Formula  Symmetry  System  Functional  Remark  Cleavage energy Ecl [J m⁻²]
InSbSeTe2  R3m  sheet, 1 layer  PBE+D3(BJ)  -  0.45
bulk Janus 3R-MoSSe  -  sheet, 3 layers  PBE+D3(BJ)  -  0.64
trigonal ordered GaSe0.5S0.5  #164  sheet, 4 layers  PET-OMAD-S+D3(BJ) (machine-learned potential)  -  0.43
monoclinic ordered GeS0.25Se0.25Te0.5  #6  sheet, 2 layers  DFT-LDA  doubtful  0.37
trigonal ordered In0.5Ga0.5Se  #164  sheet, 3 layers  MACE-MPA-0+D3(BJ) (machine-learned potential)  -  0.31
monoclinic AlB3N2P2  #8  sheet, 2 layers  PET-OMAD-S+D3(BJ) (machine-learned potential)  -  0.51
monoclinic ordered Sb2S1.5Te1.5  #8  sheet, 1 layer  PET-OMAD-S+D3(BJ) (machine-learned potential)  -  0.67
Zr2TiSSe5  Cm  sheet, 1 layer  PBE+D3(BJ)  -  0.47
orthorhombic LiBiCl2Br2  #65  sheet, 3 layers  MACE-MPA-0+D3(BJ) (machine-learned potential)  -  0.21
monoclinic ordered Zr0.5Ti0.5Te2  #10  sheet, 2 layers  DFT-LDA  -  0.43
monoclinic ZrSnN2Cl2  #12  sheet, 2 layers  optB88-vdW  -  0.31
rhombohedral Pt3Se4S2  #146  sheet, 1 layer  DFT-LDA  -  0.37
graphite (C)  #194  sheet, 1 layer  DFT-LDA  doubtful: differences from other cells or methods may come from unequal k-meshes, smearings or other settings  0.17
tetragonal ordered Ta2Se0.5S0.5  #99  sheet, 1 layer  PBE+D3(BJ)  -  1.12
monoclinic GeSn2S3Se3  #8  sheet, 1 layer  r2SCAN+rVV10  -  0.28
monoclinic W2MoS5Se  #8  sheet, 2 layers  PBE+D3(BJ)  -  0.57